First-principles data

compound; symmetry; system; theory; result
Be5Pd; F-43m; -0.5% biaxial strain in the (110) plane; GGA-PBEsol; DOS within ~0.2 eV of E_F 0.144 states/eV per atom
Ba2LuSbO6; Fm-3m; -; r2SCAN meta-GGA; "ρ_calc 7.57 g/cm^3; energy above the lowest-energy combination of other phases -120 meV atom⁻¹; cohesive energy 5.75 eV per atom"